Calculated properties

Sn$_{2}$YCa [P4/mmm, No. 123] was studied in HSEsol, where its conventional cell volume equals 105.8 Å³ and its number of atoms in the cell equals 4. Within PBEsol, InAgNi$_{2}$ [P-6m2, No. 187] is found to have a conventional cell volume (Z = 3) of 189.8 Å³.